Simulation summary

With PBEsol, Reuss's bound at 300 K, we obtain for Cu2 P5 Si3 [C2] a Reuss-averaged bulk modulus at 300 K (PBEsol) of 99.6 GPa.

Calculations on O1 P1 Tc1 Th1 [P4/nmm] with PBEsol, Reuss's bound at 300 K yield a Reuss-averaged bulk modulus at 300 K (PBEsol) of 163 GPa.

With PBEsol, Reuss's bound at 300 K, we obtain for Al3 Cu1 Mg3 Si2 [P-62m] a Reuss-averaged bulk modulus at 300 K (PBEsol) of 75 GPa.

With PBEsol, Reuss's bound at 300 K, we obtain for SmHfN2 [R-3m] a Reuss-averaged bulk modulus at 300 K (PBEsol) of 211 GPa.

With PBEsol, Reuss's bound at 300 K, we obtain for α-ZrSi a Reuss-averaged bulk modulus at 300 K (PBEsol) of 147 GPa.